rhombohedral BaNi₄O₈ in R3̄m; r2SCAN+U; density 4.68 g/cm³; energy above competing phases 48 meV/atom